DFT results

- Cu2NiF5 in Cmcm: r2SCAN+U net magnetization 0.34 T, Fermi-level spin polarization -100 %
- Na2PdSe2 in Cmc21: HSE06 + SOC intrinsic thermopower at 900 K -401 μV/K
- MoIrZn2 in P4mm: r2SCAN meta-GGA imaginary part of the interband dielectric function at 3 eV 28, imaginary part of the interband dielectric function at 5 eV 10
- SnNbCl6 in C2/m: r2SCAN+rVV10 energy above the ground-state hull 78 meV atom⁻¹, cohesion energy 3.65 eV atom⁻¹, crystallographic density D_x 3.26 g/cm3, formation energy E_f calculated with spin–orbit coupling (SOC) -1.387 eV atom⁻¹
- C4H5ErN2O7S in P21/c: r2SCAN+rVV10 (remark: 4f levels left out) energy above the ground-state hull 89 meV atom⁻¹, crystallographic density D_x 3.27 g/cm3
- C2H5BrN6PbS in P21/c: r2SCAN+rVV10 in-plane conduction-band effective mass 2.5 m_e, density of states effective mass for electrons 4.1 m_e, CB effective density of states at 300 K 2.1e+20 cm^-3, energy offset of the second conduction band from the first 0.00 eV, hole effective mass 5.7 m_e, in-plane m_h* 4.3 m_e
- GdNiGe in Pnma: r2SCAN meta-GGA DOS at the Fermi level 0.64 per eV per atom
- YUBi2 in P4/mmm: HSEsol volume 31 Å3/atom
- Ag5PS4Cl2 in Amm2: r2SCAN meta-GGA density of states effective mass for electrons 0.27 m_e, CB effective density of states at 300 K 3.4e+18 cm^-3, energy offset of the second conduction band from the first 1.34 eV, hole effective mass 1.4 m_e, hole density-of-states effective mass 3.4 m_e, N_V (300 K) 1.6e+20 cm^-3
- CaCoIn4 in Pmma: r2SCAN meta-GGA magnetization M 0.0 μB per atom
- Nb5Ge2As in I4/mcm: r2SCAN meta-GGA lightness (L*) 76, CIELAB red-green coordinate a* 1, CIELAB b* (+ yellow, − blue) 2, CIELAB chroma C* 3
- Ag2ScBO4 in I-4: DFT-LDA (remark: doubtful: it includes the strain energy of another functional's geometry) enthalpy of formation -2.1 eV atom⁻¹
- LiSr2AgP2 in Pmmn: PET-OMat-S (machine-learned potential) energy relative to the P-6m2 ordering -1.065 meV atom⁻¹
- Er3Au3Sb4 in I-43d: r2SCAN meta-GGA modulus of rigidity (G) 43.5 GPa, elastic modulus 112 GPa, Poisson ratio (ν) 0.29, crystallographic density D_x 11 g/cm3, bulk modulus 89.9 GPa, A_U 0.00
- Li2MnSnS4 in Pc: r2SCAN meta-GGA single-crystal elastic constant C46 -0.1 GPa
- Li5CrO4 in P2/m: r2SCAN+U calculated electronic band gap 3.3 eV